First-principles data

MnAgAuGa (space group P-4m2, no. 115) by r²SCAN -> energy above hull 81 meV/atom, cohesive energy 3.22 eV/atom, states at Fermi level 0.25 per eV per atom, unenhanced Sommerfeld coefficient 2.32 mJ/(mol K²), density 10.91 g/cm³, formation energy with spin-orbit coupling -0.144 eV/atom
Pd6CuTe (space group C2/m, no. 12) by r²SCAN -> energy above hull 31 meV/atom, cohesive energy 4.00 eV/atom, states at Fermi level 0.42 per eV per atom, unenhanced Sommerfeld coefficient 7.92 mJ/(mol K²), density 11.21 g/cm³, formation energy with spin-orbit coupling -0.150 eV/atom